DFT results

GGA-PBEsol predicts that tetragonal Ga$_3$InAs$_4$ [I-42m] (external pressure of 1.5 GPa) has a volume of 23.4 Å³ per atom.